First-principles data

Lu2ScTiO6 [I4/m] | DFT-PBE | unit cell volume: 237.7 Å³ | number of atoms in the cell: 20
Al2O6PbZr [No. 155] | SevenNet-0 (machine-learned potential) | cell volume V (hexagonal axes, 30 atoms): 321.2 Å³
Cs3P4Rh4 [No. 99] | r2SCAN+rVV10 | volume of the unit cell: 374.9 Å³ | number of formula units Z: 1
GeSb2Te4 [No. 160] | rVV10 | volume of the conventional unit cell (hexagonal axes, 21 atoms): 688.0 Å³
RuSe8Ta3 [No. 44] | r2SCAN+rVV10 | unit cell volume: 518.9 Å³ | number of atoms in the cell: 24
C10H10O4Te2 [No. 2] | r2SCAN+D3(BJ) | volume of the conventional unit cell: 292.3 Å³ | number of formula units Z: 1
I3Os [No. 193] | r2SCAN+D3 | conventional cell volume: 263.6 Å³ | number of atoms in the cell: 8
3R-ZrCl2 [R3m] | SCAN | unit cell volume (hexagonal axes, Z = 3): 198.9 Å³ | volume per atom: 22.10 Å³